* amorphous Mg0.5Ti0.5O1.09N0.27 on GaN: dielectric-dependent PBE0 (remark: a learned potential made the glass) calculated E$_g$ (insulator) 4.204 eV
* wolframite-type GaTaO$_4$, Si atom occupying a Ga lattice site: r2SCAN with HSE06 band edges no. of unpaired electrons for defect charge +1 0.00, no. of unpaired electrons for defect charge 0 1, no. of unpaired electrons for defect charge -1 0.00
* SrRh$_2$Si$_2$ (space group I4/mmm, No. 139): DFT (r2SCAN) net magnetic moment μ 0.00 μB/atom
* Tl$_3$Mn$_2$ScSe$_6$ (space group C2/m, No. 12): DFT (r2SCAN) avg. Bader charge (Tl) 0.55 e, avg. Bader charge (Mn) 1.20 e, avg. Bader charge (Sc) 1.80 e, avg. Bader charge (Se) -0.98 e